formula, space group, system, theory, remark, heat of formation [eV atom⁻¹]
MgHfPd, P4/nmm, -, r2SCAN, -, -0.5
LaIrIn, No. 12, -, r2SCAN, -, -0.8
Zr₂N₂O, No. 12, -, SevenNet-l3i5 (machine-learned potential), -, -2.0
K4Y3ScSe8, R-3m, -, r²SCAN+rVV10, -, -2.0
CoNiFeCu, No. 31, 2/2 superlattice, LDA, doubtful: it includes the strain energy of another functional's geometry, 0.1
Ge₃Bi₂Se₃Te₃, No. 160, -, SCAN+rVV10, doubtful: it includes the strain energy of another functional's geometry, -0.1
La₂AuAl₇, No. 99, -, r2SCAN, -, -0.6
BaZnO₂, No. 152, -, r2SCAN, -, -2.3
Nb₃V₂Te₄, No. 8, -, PBEsol, -, -0.3
Sc₂PtSi, No. 225, -, r2SCAN, -, -0.9
Mg₂LaZnP₃, No. 194, -, PET-OMAD-S+D3(BJ) (machine-learned potential), -, -0.8
ZrTi7N8, Fm-3m, -, r2SCAN, -, -1.9
Zr₄Ni₅Ag₃Sn₄, No. 215, -, vdW-DF2, -, -0.2
Mg₂In₄Ga, No. 1, -, r2SCAN, -, 0.0
AuLi₂, No. 62, -, PBEsol, -, -0.4
Cu₃Zn₃Ga, No. 65, -, r2SCAN, -, -0.1
In₂BAlAs₄, No. 160, -, PBEsol, -, 0.0
NaLi₂Np₃S₆, No. 12, -, r2SCAN, -, -1.9
Heusler Rh₂MnSn, No. 225, -, r2SCAN, -, -0.6
Ta₃S₄, No. 156, -, r²SCAN+rVV10, -, -1.1
Zr₅Mn, No. 65, -, r2SCAN, -, 0.1
Sr₂Pd₃CuSb₄, No. 115, -, r2SCAN, -, -0.7
NiPt₉Cu₂, No. 123, -, r2SCAN, -, -0.1
Sb₂SSe₂, No. 164, -, RPA@r²SCAN, -, -0.3
ScInAl2N4, P-4m2, -, SCAN, -, -1.2
InBiV2O8, I-4, -, GAM, -, -1.7
CaTlInPbI₆, No. 146, -, PBEsol, -, -1.0
Hf₃Se₂, No. 139, -, LAK, doubtful: it includes the strain energy of another functional's geometry, -0.9
Ba₂ScSnO₆, No. 225, -, LDA, -, -2.9
CoPt₃Ni₂Ta₃, No. 44, -, MACE-MPA-0 (machine-learned potential), -, 0.0
Ba₄RhAg, No. 15, -, r²SCAN+rVV10, -, -0.2
ordered ZnAs₀.₅P₀.₅, No. 29, -, r²SCAN+rVV10, -, -0.2